Computed values

RPBE run on MoNbN2 (space group P-6m2) finished: unit-cell volume (Z = 1) = 42.68 Å³
PET-OMAD-S (machine-learned potential) run on Zn3P2 (space group Pn-3m) finished: unit-cell volume (Z = 2) = 177.4 Å³
DFT (r2SCAN) run on InFe2Ti2 (space group P4/mbm) (remark: doubtful) finished: unit-cell volume = 156.0 Å³, number of formula units Z = 2, volume per atom = 15.60 Å³
PET-OMAD-S (machine-learned potential) run on HgAs2 (space group I4122) finished: unit-cell volume = 304.3 Å³, number of atoms in the cell = 12
DFT (r2SCAN) run on Lu3B5O12 (space group Pmna) finished: unit-cell volume (80 atoms) = 726.4 Å³
BEEF-vdW run on Li2MgGeTe4 (space group I-4) finished: unit-cell volume = 516.5 Å³, number of atoms in the cell = 16
DFT (PBEsol) run on NbZrO4 (space group I-4m2) finished: unit-cell volume = 162.7 Å³, number of atoms in the cell = 12
MACE-MPA-0 (machine-learned potential) run on Mn2FeB2 (space group P4/mbm) finished: unit-cell volume (Z = 2) = 82.83 Å³, volume per atom = 8.283 Å³
hybrid DFT (HSE06) run on KNaZn2P2 (space group P4mm) finished: unit-cell volume = 128.9 Å³, number of atoms in the cell = 6
DFT (r2SCAN) run on Sc5O7 (space group P-1) finished: unit-cell volume = 147.4 Å³, number of atoms in the cell = 12
AM05 run on AgSbTe2 (space group R-3m) finished: unit-cell volume (hexagonal axes) = 325.8 Å³, number of atoms in the cell = 12, volume per atom = 27.15 Å³
DFT (PBEsol) run on SnSiO4 (space group Cmmm) finished: unit-cell volume = 119.1 Å³, number of formula units Z = 2
DFT (LDA) run on AlIn2Sb3 (space group P3m1) finished: unit-cell volume (12 atoms) = 383.7 Å³
PET-OMAD-S (machine-learned potential) run on Tl2KCsF6 (space group F-43m) finished: unit-cell volume = 850.6 Å³, number of formula units Z = 4, volume per atom = 21.26 Å³
PET-MAD (a learned potential that was trained on r2SCAN), at its own relaxed structure and not DFT's run on CsCl-type IrZr finished: unit-cell volume = 36.08 Å³, number of formula units Z = 1
r2SCAN+rVV10 run on LuFBr2 (space group Immm) finished: unit-cell volume (8 atoms) = 215.6 Å³, volume per atom = 26.95 Å³
DFT (r2SCAN) run on PdCu2GeO5 (space group P2/m) finished: unit-cell volume = 763.2 Å³, number of formula units Z = 8
DFT (r2SCAN) run on SrCaTl6 (space group P4/mmm) finished: unit-cell volume = 233.0 Å³, number of formula units Z = 1
PET-OMat-S (machine-learned potential) run on Zn2Pb3S2Te3 (space group Cm) finished: unit-cell volume (20 atoms) = 650.2 Å³
HISS run on W3C (space group Pnma) finished: unit-cell volume (16 atoms) = 204.0 Å³
vdW-DF-cx run on Cr2MgO4 (space group Cmcm) finished: unit-cell volume (Z = 4) = 258.4 Å³
HSE06+D3 run on LiH2I (space group Pmmn) finished: unit-cell volume = 161.9 Å³, number of formula units Z = 2
DFT (r2SCAN) run on Pd4Mg5As3 (space group P-43m) finished: unit-cell volume (12 atoms) = 225.5 Å³
PET-OMat-S (machine-learned potential) run on NiCo3Yb2Si4 (space group C222) finished: unit-cell volume = 286.9 Å³, number of atoms in the cell = 20
DFT (PBEsol) run on Zn4MgSe2Te3 (space group R3m) finished: unit-cell volume (hexagonal axes) = 798.5 Å³, number of atoms in the cell = 30
DFT (LDA) run on Ga4P2AsSb (space group P-42m) finished: unit-cell volume (8 atoms) = 177.7 Å³
rev-vdW-DF2 run on Rb2In2Te6O16 (space group P-1) finished: unit-cell volume = 451.9 Å³, number of formula units Z = 1, volume per atom = 17.38 Å³
DFT (r2SCAN) run on NaCuS (space group P63/mmc) finished: unit-cell volume = 106.1 Å³, number of atoms in the cell = 6
r2SCAN+U run on HfTi2O5 (space group P21) finished: unit-cell volume = 408.3 Å³, number of atoms in the cell = 32, volume per atom = 12.76 Å³
DFT (LDA) run on AlAsS4 (space group I-4) (remark: doubtful: it relaxed to a cell whose proportions differ from the given one's by over 8%) finished: unit-cell volume (Z = 2) = 261.5 Å³, volume per atom = 21.79 Å³
DFT (PBEsol) run on BiLi9Sb2 (space group Immm) finished: unit-cell volume = 420.0 Å³, number of formula units Z = 2
r2SCANh run on VRhO4 (space group P21) finished: unit-cell volume (12 atoms) = 120.8 Å³, volume per atom = 10.07 Å³